Mo2RhPt (Cmmm) | PBEsol+DMFT | Sommerfeld coefficient: 8.500 mJ/(mol K²)
Ga3PtMg2 (P6_3/mmc, hexagonal) | r²SCAN | formation energy relative to the convex hull: 17 meV per atom | cohesive energy (E_coh): 3.41 eV per atom | D(EF): 0.21 per eV per atom | γ_band: 2.94 mJ/(mol K²) | theoretical density: 7.53 g/cm^3 | formation energy per atom including spin-orbit coupling: -0.467 eV per atom
Pd7HfSb2 (I4/mmm, tetragonal) | r²SCAN | formation energy relative to the convex hull: 30 meV per atom | cohesive energy (E_coh): 4.61 eV per atom | D(EF): 0.31 per eV per atom | γ_band: 7.2 mJ/(mol K²) | theoretical density: 10.83 g/cm^3 | formation energy per atom including spin-orbit coupling: -0.585 eV per atom
Al2Sc6O (Fm-3m, cubic) | r²SCAN | formation energy relative to the convex hull: 40 meV per atom | cohesive energy (E_coh): 4.76 eV per atom | D(EF): 0.82 per eV per atom | γ_band: 17.46 mJ/(mol K²) | theoretical density: 3.28 g/cm^3
AgRbCs2Br5 (Cmc2_1, orthorhombic) | r²SCAN+rVV10 | formation energy relative to the convex hull: 63 meV per atom | cohesive energy (E_coh): 2.89 eV per atom | D(EF): 0.25 per eV per atom | γ_band: 5.22 mJ/(mol K²) | theoretical density: 4.34 g/cm^3
Mg3Mn2N4 (C2/m) | PET-OMat, harmonic, at constant volume, on a structure that the potential relaxed and DFT didn't | constant-volume heat capacity CV at 298 K (MLIP, harmonic approximation): 173.7 J/(mol K)
BaNi3P2 (C2/m), (100) surface, 6.6 Å film | PBEsol+DMFT | Sommerfeld coefficient: 8.970 mJ/(mol K²)
Zr4Ge3Si (Pm, monoclinic) | r²SCAN | formation energy relative to the convex hull: 5 meV per atom | cohesive energy (E_coh): 5.78 eV per atom | D(EF): 0.18 per eV per atom | γ_band: 3.44 mJ/(mol K²) | theoretical density: 6.85 g/cm^3
LaCs3I6 (P4_2/m, tetragonal) | r²SCAN+rVV10 | phonon entropy Sph(50 K): 184 J/(mol K) | phonon entropy Sph(100 K): 332 J/(mol K) | phonon entropy Sph(200 K): 498 J/(mol K) | phonon entropy Sph(298 K): 596 J/(mol K) | phonon entropy Sph(600 K): 769 J/(mol K) | phonon entropy Sph(1000 K): 896 J/(mol K)
AlB2-type TiB2 (P6/mmm) | PET-OMAD-S (machine-learned potential) | average linear thermal expansion coefficient at 300 K: 5.488 ppm/K | overall Grueneisen parameter (T = 300 K): 1.350 | Cp at 300 K: 44.46 J/(mol K) | entropy (298.15 K): 28.053 J/(mol K); vs measured: linear thermal expansion coefficient 8 10⁻⁶/K, heat capacity 10.58 cal/(mol K) (298 K), standard entropy 28.9 J/(mol K) (298 K)
GaSc5S4 (I4/m, tetragonal) | r²SCAN | formation energy relative to the convex hull: 17 meV per atom | cohesive energy (E_coh): 5.31 eV per atom | D(EF): 0.34 per eV per atom | γ_band: 8.0 mJ/(mol K²) | theoretical density: 3.82 g/cm^3
Ni3CrSb4 (P-3m1, trigonal) | r²SCAN | formation energy relative to the convex hull: 21 meV per atom | cohesive energy (E_coh): 3.66 eV per atom | D(EF): 0.45 per eV per atom | γ_band: 8.48 mJ/(mol K²) | theoretical density: 8.19 g/cm^3 | formation energy per atom including spin-orbit coupling: -0.202 eV per atom
dolomite-type SrSnB2O6 (R-3, rhombohedral) | r²SCAN | phonon entropy Sph(50 K): 11 J/(mol K) | phonon entropy Sph(100 K): 42 J/(mol K) | phonon entropy Sph(200 K): 108 J/(mol K) | phonon entropy Sph(298 K): 165 J/(mol K) | phonon entropy Sph(600 K): 296 J/(mol K) | phonon entropy Sph(1000 K): 410 J/(mol K)
PaLaTe4 (P2_1/m, monoclinic) | r²SCAN+rVV10 | formation energy relative to the convex hull: 32 meV per atom | cohesive energy (E_coh): 4.84 eV per atom | D(EF): 0.23 per eV per atom | γ_band: 3.24 mJ/(mol K²) | theoretical density: 7.54 g/cm^3 | formation energy per atom including spin-orbit coupling: -1.316 eV per atom
SrGa2Si2O8 (C2/c) | r²SCAN | molar heat capacity at constant volume at 50 K: 44 J/(mol K) | molar heat capacity at constant volume at 100 K: 101 J/(mol K) | molar heat capacity at constant volume at 200 K: 176 J/(mol K) | molar heat capacity at constant volume at 298 K: 222 J/(mol K) | molar heat capacity at constant volume at 600 K: 286 J/(mol K) | molar heat capacity at constant volume at 1000 K: 308 J/(mol K)
La5RuIn (P4/mmm) | r²SCAN | formation energy relative to the convex hull: 78 meV per atom | cohesive energy (E_coh): 4.36 eV per atom | D(EF): 1.00 per eV per atom | γ_band: 16.59 mJ/(mol K²) | theoretical density: 7.02 g/cm^3
Y8BTe3Se3 (R-3m, rhombohedral) | r²SCAN+rVV10 | formation energy relative to the convex hull: 79 meV per atom | cohesive energy (E_coh): 5.28 eV per atom | D(EF): 0.53 per eV per atom | γ_band: 18.9 mJ/(mol K²) | theoretical density: 5.43 g/cm^3 | formation energy per atom including spin-orbit coupling: -1.497 eV per atom
Na2SbBr5 (P-1, triclinic) | a learned potential, harmonic, on a structure that the potential relaxed and DFT didn't | first phononic band gap edge ratio from a machine-learned interatomic potential (upper/lower, 1 when there is no gap): 1.14 | zero-point energy from a machine-learned potential: 20.1 meV per atom | vibrational entropy at 298 K from a machine-learning potential: 374.4 J/(mol K)
AlMn2B2 MAB phase, +2% [001] uniaxial strain | PBEsol+DMFT | Sommerfeld coefficient: 24.995 mJ/(mol K²)
Bi2Mn2Ca (P2_1/m, monoclinic) | r²SCAN | molar heat capacity at constant volume at 50 K: 60.5 J/(mol K) | molar heat capacity at constant volume at 100 K: 98.5 J/(mol K) | molar heat capacity at constant volume at 200 K: 117.0 J/(mol K) | molar heat capacity at constant volume at 298 K: 121.0 J/(mol K) | molar heat capacity at constant volume at 600 K: 124.0 J/(mol K) | molar heat capacity at constant volume at 1000 K: 124.5 J/(mol K)
bromapatite (Ca5P3O12Br) | r²SCAN | phonon entropy Sph(50 K): 29 J/(mol K) | phonon entropy Sph(100 K): 109 J/(mol K) | phonon entropy Sph(200 K): 275 J/(mol K) | phonon entropy Sph(298 K): 410 J/(mol K) | phonon entropy Sph(600 K): 706 J/(mol K) | phonon entropy Sph(1000 K): 953 J/(mol K)
amorphous SiO2-CaO (38 mol% CaO, balance SiO2) | r²SCAN+rVV10 (remark: a learned potential made the glass) | S_vib at T = 300 K: 1.98 k_B per atom | energy of zero-point motion: 90.0 meV per atom
NdNi2Si2 (I4/mmm) | r²SCAN | formation energy relative to the convex hull: 0.0 meV per atom | D(EF): 0.61 per eV per atom | γ_band: 7.20 mJ/(mol K²) | theoretical density: 6.76 g/cm^3
Ni3CoS4 (P-43m, cubic) | PBEsol+DMFT | Sommerfeld coefficient: 21.936 mJ/(mol K²)
SrBON (R-3c, rhombohedral) | a learned potential, harmonic, at constant volume, without any electrons' part, on a structure that the potential relaxed and DFT didn't | constant-volume heat capacity CV at 298 K (MLIP, harmonic approximation): 62.8 J/(mol K)
ZnZr2P (P2_1/m, monoclinic) | r²SCAN | formation energy relative to the convex hull: 40 meV per atom | cohesive energy (E_coh): 5.03 eV per atom | D(EF): 0.44 per eV per atom | γ_band: 4.16 mJ/(mol K²) | theoretical density: 6.58 g/cm^3
Zn13Rb (Fm-3c, cubic) | r²SCAN | formation energy relative to the convex hull: 0.0 meV per atom | cohesive energy (E_coh): 1.50 eV per atom | D(EF): 0.14 per eV per atom | γ_band: 4.6 mJ/(mol K²) | theoretical density: 6.82 g/cm^3
CuMn4Hf5 (P4/mmm, tetragonal), +1.2% [110] uniaxial strain | PBEsol+DMFT | Sommerfeld coefficient: 43.52 mJ/(mol K²)
La2Te4O11 (C2/c, monoclinic) | r²SCAN | molar heat capacity at constant volume at 50 K: 83 J/(mol K) | molar heat capacity at constant volume at 100 K: 180 J/(mol K) | molar heat capacity at constant volume at 200 K: 286 J/(mol K) | molar heat capacity at constant volume at 298 K: 340 J/(mol K) | molar heat capacity at constant volume at 600 K: 396 J/(mol K) | molar heat capacity at constant volume at 1000 K: 413 J/(mol K)
Ni3GeS4 (Amm2, orthorhombic) | PBEsol+DMFT | Sommerfeld coefficient: 27.024 mJ/(mol K²)
SrCu2O3 (Cmmm) | r²SCAN | mass density at 300 K: 5.43 g/cm^3 | bulk modulus K0 in the static approximation: 90 GPa | K(T = 0 K): 87 GPa | K(T = 300 K): 85 GPa | isobaric heat capacity at 300 K: 126.6 J/(mol K) | specific heat capacity at 300 K: 0.482 kJ/(kg K)
AgPtBa6 (P-31c, trigonal) | r²SCAN | formation energy relative to the convex hull: 14 meV per atom | cohesive energy (E_coh): 2.94 eV per atom | D(EF): 0.68 per eV per atom | γ_band: 12.80 mJ/(mol K²) | theoretical density: 4.40 g/cm^3 | formation energy per atom including spin-orbit coupling: -0.327 eV per atom